Computed values

Within r2SCAN, MnFe4B2P (I4/mcm) is found to have a field gradient Vzz (Mn) of 4.50 ×10²¹ V/m², a field gradient's asymmetry (Mn) of 0.00, a quadrupole coupling size (Mn) of 35.9 MHz, a highest NQR line (Mn) of 10.8 MHz, a field gradient Vzz (Fe) of 2.39 ×10²¹ V/m² and a field gradient's asymmetry (Fe) of 0.23. KMnSn3O8 (Cm) was studied in r²SCAN+U, where its field gradient Vzz (K) equals 2.11 ×10²¹ V/m², its field gradient's asymmetry (K) equals 0.81, its quadrupole coupling size (K) equals 3.07 MHz, its highest NQR line (K) equals 1.70 MHz, its field gradient Vzz (Mn) equals 7.55 ×10²¹ V/m² and its field gradient's asymmetry (Mn) equals 0.03. Within r²SCAN+U, KSn2MoF8 (P-1) is found to have a field gradient Vzz (K) of 2.99 ×10²¹ V/m², a field gradient's asymmetry (K) of 0.41, a quadrupole coupling size (K) of 4.36 MHz, a highest NQR line (K) of 2.24 MHz, a field gradient Vzz (Sn) of -21.2 ×10²¹ V/m² and a field gradient's asymmetry (Sn) of 0.18. SrPd2Ag4 (I4/mmm) was studied in r2SCAN, where its field gradient Vzz (Sr) equals 0.51 ×10²¹ V/m², its field gradient's asymmetry (Sr) equals 0.00, its quadrupole coupling size (Sr) equals 3.73 MHz, its highest NQR line (Sr) equals 0.621 MHz, its field gradient Vzz (Pd) equals -3.66 ×10²¹ V/m² and its field gradient's asymmetry (Pd) equals 0.00. CrMn3 (P-4m2) was studied in r2SCAN, where its field gradient Vzz (Cr) equals 1.55 ×10²¹ V/m², its field gradient's asymmetry (Cr) equals 0.16, its quadrupole coupling size (Cr) equals 5.61 MHz and its highest NQR line (Cr) equals 2.82 MHz. Within r2SCAN, YU3P4 (Cmmm) is found to have a field gradient Vzz (Y) of 1.12 ×10²¹ V/m² and a field gradient's asymmetry (Y) of 0.67. Ti6AgBi2 (P-62m) was studied in r2SCAN, where its field gradient Vzz (Ag) equals 4.97 ×10²¹ V/m², its field gradient's asymmetry (Ag) equals 0.06, its field gradient Vzz (Bi) equals 17.0 ×10²¹ V/m², its field gradient's asymmetry (Bi) equals 0.01, its quadrupole coupling size (Bi) equals 173 MHz and its highest NQR line (Bi) equals 28.9 MHz. Within r²SCAN+U+rVV10, RbFe2PdCl8 (C2/m) is found to have a field gradient Vzz (Rb) of -3.24 ×10²¹ V/m², a field gradient's asymmetry (Rb) of 0.77, a quadrupole coupling size (Rb) of 10.5 MHz, a highest NQR line (Rb) of 5.72 MHz, a field gradient Vzz (Fe) of 4.07 ×10²¹ V/m² and a field gradient's asymmetry (Fe) of 0.78. Within r2SCAN, CoPd2 (I4/mmm) is found to have a field gradient Vzz (Co) of -5.16 ×10²¹ V/m², a field gradient's asymmetry (Co) of 0.00, a quadrupole coupling size (Co) of 52.4 MHz, a highest NQR line (Co) of 11.2 MHz, a field gradient Vzz (Pd) of 2.80 ×10²¹ V/m² and a field gradient's asymmetry (Pd) of 0.00. La3ZnO (Imma) was studied in r²SCAN+rVV10, where its field gradient Vzz (Zn) equals 1.22 ×10²¹ V/m², its field gradient's asymmetry (Zn) equals 0.56, its quadrupole coupling size (Zn) equals 3.59 MHz, its highest NQR line (Zn) equals 1.02 MHz, its field gradient Vzz (O) equals 0.54 ×10²¹ V/m² and its field gradient's asymmetry (O) equals 0.48. Within r²SCAN+rVV10, FrRbO2 (C2/c) is found to have a field gradient Vzz (O) of 29.2 ×10²¹ V/m², a field gradient's asymmetry (O) of 0.04, a quadrupole coupling size (O) of 18.1 MHz and a highest NQR line (O) of 5.42 MHz. VF3 (C2/c) was studied in r²SCAN+U, where its field gradient Vzz (V) equals -7.92 ×10²¹ V/m², its field gradient's asymmetry (V) equals 0.26, its quadrupole coupling size (V) equals 9.95 MHz and its highest NQR line (V) equals 2.12 MHz. Within r2SCAN, Ca3Ga9Ge2 (Immm) is found to have a field gradient Vzz (Ge) of -7.25 ×10²¹ V/m², a field gradient's asymmetry (Ge) of 0.43, a quadrupole coupling size (Ge) of 34.3 MHz and a highest NQR line (Ge) of 5.64 MHz. BaMgGeS4 (P2_1/m) was studied in r²SCAN+rVV10, where its field gradient Vzz (Ba) equals -4.07 ×10²¹ V/m², its field gradient's asymmetry (Ba) equals 0.38, its quadrupole coupling size (Ba) equals 23.2 MHz, its highest NQR line (Ba) equals 11.9 MHz, its field gradient Vzz (Mg) equals -1.08 ×10²¹ V/m² and its field gradient's asymmetry (Mg) equals 0.78. FeAmO3 (Pnma) was studied in r²SCAN+U, where its field gradient Vzz (Fe) equals 1.25 ×10²¹ V/m² and its field gradient's asymmetry (Fe) equals 0.81. Within r²SCAN+rVV10, K5EuTaP4 (Cc) is found to have a field gradient Vzz (Eu) of -13.2 ×10²¹ V/m², a field gradient's asymmetry (Eu) of 0.48, a quadrupole coupling size (Eu) of 289 MHz, a highest NQR line (Eu) of 83.2 MHz, a field gradient Vzz (Ta) of 4.50 ×10²¹ V/m² and a field gradient's asymmetry (Ta) of 0.85.